DFT results

Within r²SCAN, hexagonal Ti6CuAl (P-6m2) is found to have a Ti 3d partial density of states at the Fermi level per eV per Ti atom of 0.84, a Cu 3d partial density of states at the Fermi level per eV per Cu atom of 0.18 and an Al 3p partial density of states at the Fermi level per eV per Al atom of 0.16.
monoclinic La3Pt8Ga3 (C2/m) was studied in r²SCAN, where its La 5d partial density of states at the Fermi level per eV per La atom equals 0.37, its La 4f partial density of states at the Fermi level per eV per La atom equals 0.048, its Pt 5d partial density of states at the Fermi level per eV per Pt atom equals 0.17, its Ga 4s partial density of states at the Fermi level per eV per Ga atom equals 0.053 and its Ga 4p partial density of states at the Fermi level per eV per Ga atom equals 0.27.
Within r²SCAN, orthorhombic Ca3Rh6Si5 (Pmmn) is found to have a Ca 3d partial density of states at the Fermi level per eV per Ca atom of 0.24, a Rh 4d partial density of states at the Fermi level per eV per Rh atom of 0.28 and a Si 3p partial density of states at the Fermi level per eV per Si atom of 0.31.
Ba3Zn2In3 (Cmcm) was studied in r²SCAN, where its Ba 5d partial density of states at the Fermi level per eV per Ba atom equals 0.66, its Zn 3d partial density of states at the Fermi level per eV per Zn atom equals 0.008, its In 5s partial density of states at the Fermi level per eV per In atom equals 0.028 and its In 5p partial density of states at the Fermi level per eV per In atom equals 0.59.
rhombohedral Y2Ni16Al (R3m) was studied in r²SCAN, where its Y 4d partial density of states at the Fermi level per eV per Y atom equals 0.27, its Ni 3d partial density of states at the Fermi level per eV per Ni atom equals 1.03 and its Al 3p partial density of states at the Fermi level per eV per Al atom equals 0.20.
Within r²SCAN, hexagonal Pt2InSn2 (P6_3/mmc) is found to have a Pt 5d partial density of states at the Fermi level per eV per Pt atom of 0.22, an In 5s partial density of states at the Fermi level per eV per In atom of 0.051, an In 5p partial density of states at the Fermi level per eV per In atom of 0.29, a Sn 5s partial density of states at the Fermi level per eV per Sn atom of 0.079 and a Sn 5p partial density of states at the Fermi level per eV per Sn atom of 0.32.
Within r2SCAN+rVV10, monoclinic BiS (bismuth monosulfide) (Cm) is found to have a Bi 6s partial density of states at the Fermi level per eV per Bi atom of 0.005, a Bi 6p partial density of states at the Fermi level per eV per Bi atom of 0.055 and a S 3p partial density of states at the Fermi level per eV per S atom of 0.029.
monoclinic Zr3ZnGa3 (C2/m) was studied in r²SCAN, where its Zr 4d partial density of states at the Fermi level per eV per Zr atom equals 0.83, its Zn 3d partial density of states at the Fermi level per eV per Zn atom equals 0.018, its Ga 4s partial density of states at the Fermi level per eV per Ga atom equals 0.009 and its Ga 4p partial density of states at the Fermi level per eV per Ga atom equals 0.14.
cubic AgIr5S8 (F-43m) was studied in r²SCAN, where its Ag 4d partial density of states at the Fermi level per eV per Ag atom equals 0.15, its Ir 5d partial density of states at the Fermi level per eV per Ir atom equals 0.51 and its S 3p partial density of states at the Fermi level per eV per S atom equals 0.34.
orthorhombic Ca2Ni2Au (Immm) was studied in r²SCAN, where its Ca 3d partial density of states at the Fermi level per eV per Ca atom equals 0.19, its Ni 3d partial density of states at the Fermi level per eV per Ni atom equals 0.55 and its Au 5d partial density of states at the Fermi level per eV per Au atom equals 0.12.
Within r2SCAN+rVV10, tetragonal AuGa2Te4 (P-42m) is found to have an Au 5d partial density of states at the Fermi level per eV per Au atom of 0.33, a Ga 4s partial density of states at the Fermi level per eV per Ga atom of 0.013, a Ga 4p partial density of states at the Fermi level per eV per Ga atom of 0.052, a Te 5s partial density of states at the Fermi level per eV per Te atom of 0.008 and a Te 5p partial density of states at the Fermi level per eV per Te atom of 0.64.
orthorhombic VCr14Mn (Cmmm) was studied in r²SCAN, where its V 3d partial density of states at the Fermi level per eV per V atom equals 0.084, its Cr 3d partial density of states at the Fermi level per eV per Cr atom equals 0.12 and its Mn 3d partial density of states at the Fermi level per eV per Mn atom equals 0.31.